PBEsol+DMFT predicts that monoclinic FeMo3B4 in Pm, #6 has an electronic heat capacity coefficient γ of 39.000 mJ/(mol K²). PBEsol+DMFT gives Ni2AuAl5 in P2 an electronic heat capacity coefficient γ of 6.168 mJ/(mol K²). PBEsol+DMFT predicts that the trigonal NaRhS2(11-20) surface in P-3m1, #164 (3.6 Å thick film) has an electronic heat capacity coefficient γ of 9.236 mJ/(mol K²). PBEsol+DMFT gives tetragonal RhAl2 in I4/mmm, #139 an electronic heat capacity coefficient γ of 1.950 mJ/(mol K²). PBEsol+DMFT gives orthorhombic RuB in Immm, #71 an electronic heat capacity coefficient γ of 1.602 mJ/(mol K²). PBEsol+DMFT gives cubic MgTaCo2 in Fm-3m, #225 (in the MgZrCo2 lattice) an electronic heat capacity coefficient γ of 21.432 mJ/(mol K²). PBEsol+DMFT predicts that Rh2Co in C2/m has an electronic heat capacity coefficient γ of 30.96 mJ/(mol K²). PBEsol+DMFT gives monoclinic Mo2WVSe5Te3 in Pm, #6 (at p = 3 GPa) an electronic heat capacity coefficient γ of 10.87 mJ/(mol K²). PBEsol+DMFT gives the orthorhombic CoNi3(100) surface in Imm2, #44 (3.7 Å thick film) an electronic heat capacity coefficient γ of 115.32 mJ/(mol K²). PBEsol+DMFT gives hexagonal Fe3GaSi2 in P6/mmm, #191 an electronic heat capacity coefficient γ of 99.90 mJ/(mol K²). PBEsol+DMFT predicts that cubic Cr6IrRh in Pm-3, #200 has an electronic heat capacity coefficient γ of 47.856 mJ/(mol K²). PBEsol+DMFT predicts that orthorhombic NiSbAs in Pmn2_1, #31 has an electronic heat capacity coefficient γ of 3.567 mJ/(mol K²). PBEsol+DMFT predicts that the (110) surface of Zr5VRu4 in P4/mmm (4.6 Å film) (remark: not the ground state) has an electronic heat capacity coefficient γ of 35.43 mJ/(mol K²). PBEsol+DMFT gives ScRhCoIn in F-43m an electronic heat capacity coefficient γ of 2.260 mJ/(mol K²). PBEsol+DMFT predicts that hexagonal Ru2Co in P6_3/mmc, #194 has an electronic heat capacity coefficient γ of 22.623 mJ/(mol K²). PBEsol+DMFT predicts that orthorhombic Co2Ni2GaHg3 in Fmmm, #69 has an electronic heat capacity coefficient γ of 24.600 mJ/(mol K²). PBEsol+DMFT gives the (11-20) surface of TaVB4 in P6/mmm (4.6 Å film) an electronic heat capacity coefficient γ of 6.096 mJ/(mol K²). PBEsol+DMFT gives the tetragonal MgSc2Fe(110) surface in P4/mmm, #123 (4.4 Å thick film) an electronic heat capacity coefficient γ of 45.64 mJ/(mol K²). PBEsol+DMFT gives the tetragonal YRh2B2C(100) surface in I4/mmm, #139 (3.7 Å thick film) an electronic heat capacity coefficient γ of 5.052 mJ/(mol K²). PBEsol+DMFT gives tetragonal PdSe in P4_2/mmc, #131 an electronic heat capacity coefficient γ of 0.920 mJ/(mol K²). PBEsol+DMFT predicts that the monoclinic Ni2Cu(100) surface in C2/c, #15 (9.5 Å thick film) has an electronic heat capacity coefficient γ of 120.06 mJ/(mol K²). PBEsol+DMFT gives a (001)-oriented film of VP4 (≈8 Å thick, P → Sb substitution at the outermost P sites) an electronic heat capacity coefficient γ of 6.405 mJ/(mol K²). PBEsol+DMFT gives orthorhombic Ir3Ni in Fmmm, #69 an electronic heat capacity coefficient γ of 14.580 mJ/(mol K²). PBEsol+DMFT predicts that Ru5Sn2Si in I4/mmm has an electronic heat capacity coefficient γ of 29.152 mJ/(mol K²). PBEsol+DMFT gives Fe2CrCSn in P4/mmm (+3% uniaxial strain along [001]) an electronic heat capacity coefficient γ of 107.15 mJ/(mol K²). PBEsol+DMFT predicts that spinel Ni3Se4 ((001) plane strained biaxially by +1.5%) has an electronic heat capacity coefficient γ of 16.177 mJ/(mol K²). PBEsol+DMFT gives LaNiGa3 in I4mm (+1.5% uniaxial strain along [001]) an electronic heat capacity coefficient γ of 5.840 mJ/(mol K²). PBEsol+DMFT predicts that the trigonal Ir2CoAl(11-20) surface in P3m1, #156 (4.1 Å thick film) has an electronic heat capacity coefficient γ of 18.424 mJ/(mol K²). PBEsol+DMFT predicts that Ti2Al3 in Fdd2 has an electronic heat capacity coefficient γ of 7.680 mJ/(mol K²). PBEsol+DMFT gives Ag4Co3IrTe8 in R-3m an electronic heat capacity coefficient γ of 16.29 mJ/(mol K²). PBEsol+DMFT predicts that BaNiSi in P4/nmm has an electronic heat capacity coefficient γ of 5.019 mJ/(mol K²). PBEsol+DMFT predicts that orthorhombic TiTa2W in Immm, #71 has an electronic heat capacity coefficient γ of 10.784 mJ/(mol K²).